Simulation summary

compound; functional; remark; result
AgSbO3/Ca0.5Pb0.5Sn0.5Ti0.5O3 heterojunction grown on BiAl0.75Sc0.25O3(001); a dielectric-dependent hybrid+SOC; this method failed a lab check: barrier for electrons; electron barrier from the first layer into the second 2.881 eV
Ge/GaAs0.75Sb0.25 on GaAs(110); HSE06+SOC; this method failed a lab check: barrier for electrons; electron barrier from the first layer into the second 0.053 eV
InAs/In0.375Al0.625As0.25Sb0.75 heterojunction grown on GaSb(110); HSE06+SOC; -; "electron barrier from the first layer into the second 1.264 eV; hole barrier from the first layer into the second -0.317 eV; calculated first layer's gap 0.253 eV; calculated second layer's gap 1.201 eV"
ZnSe/MgS0.875Te0.125 heterojunction grown on GaAs(001); HSE06+SOC; -; "electron barrier from the first layer into the second 0.499 eV; hole barrier from the first layer into the second 0.584 eV; calculated first layer's gap 2.318 eV; calculated second layer's gap 3.401 eV"